Simulation summary

Calculations on the tetragonal Sn (110)/hexagonal Ru (0001) interface, coincidence cell 2 with r2SCAN+rVV10 yield a W_sep of 2.99 J m-2, a smallest cross-interface atomic separation of 2.61 Å and a contact potential difference (CPD) of -0.611 eV.
With DFT-r2SCAN, we obtain for a (111)-oriented surface of L12 AgCu3 (8.6-Å-thick slab) a γ_surf of 1.25 J m-2.